According to r2SCAN, scandium americium oxide (ScAm$_3$O$_6$) in R-3 has a depth of the other spin channel's band edge below the valence band maximum of 2.70 eV and a CBM offset between the two spin channels of 1.54 eV.